Within r2SCAN, harmonic, at constant volume, Dy2Pt4Ga3 (Cmce) is found to have a r2SCAN harmonic phonon heat capacity at 298 K of 216.9 J/(mol K).
Within PET-OMAD-S (machine-learned potential), rhombohedral B6MoNb2 (R-3m) is found to have an α_V/3 (300 K) of 9.203 ppm/°C, a heat-capacity-weighted average of the mode Grüneisen parameters at 300 K of 2.240, a Cp (300 K) of 154.62 J/(mol K) and an absolute entropy at 298.15 K of 136.17 J/(mol K).